Computed values

We ran r²SCAN on a Bi-on-S substitution (Bi<sub>S</sub>) in AgPS (space group #62) (on 1 of 8 sublattice sites) and found that its energy of substitution is 1.8 eV. We ran r²SCAN on an Au-on-Sn substitution (Au<sub>Sn</sub>) in L12 Pt<sub>3</sub>Sn (on 1 of 8 sublattice sites) and found that its energy of substitution is 1.8 eV. We ran GGA-PBEsol on a S-on-Se substitution (S<sub>Se</sub>) (site 2 of 4) in a sheet of Hf<sub>2</sub>ZrTiSe<sub>8</sub> (on 1 of 16 sublattice sites) and found that its energy of substitution is -0.4 eV. We ran GGA-PBEsol on a Zn-on-Al substitution (Zn<sub>Al</sub>) (site 2 of 5) in La<sub>2</sub>AgAl<sub>7</sub> (space group #115) (on 1 of 28 sublattice sites) and found that its energy of substitution is -0.3 eV. We ran SOGGA11 on Sb substituting for As (site 2 of 2) in Ca8As5S (space group I-4) (1 in 10) and found that its energy of substitution is 0.5 eV. When a Sb-on-Bi substitution (Sb<sub>Bi</sub>) in trirutile-type MgBi<sub>2</sub>O<sub>6</sub> (on 1 of 8 sublattice sites) is calculated with r²SCAN, the energy of substitution is -2.4 eV. We ran r²SCAN on a Cd-on-Au substitution (Cd<sub>Au</sub>) (site 2 of 3) in La<sub>2</sub>Au<sub>4</sub>CuGa<sub>3</sub> (space group #115) (on 1 of 16 sublattice sites) (remark: doubtful: it includes the strain energy of another functional's geometry) and found that its energy of substitution is 0.6 eV. We ran HSE on a Ga-on-Zn substitution (Ga<sub>Zn</sub>) (site 1 of 4) in Ta<sub>3</sub>MoZn<sub>8</sub> (space group #156) (on 1 of 24 sublattice sites) and found that its energy of substitution is -0.5 eV.